Simulation summary

## La2Zn5Al3 [Ibam]
DFT (r2SCAN) results
average imaginary part of the interband relative permittivity (800–2500 nm): 24

## YbMnSi [No. 62]
DFT (r2SCAN) results
average imaginary part of the interband relative permittivity (800–2500 nm): 23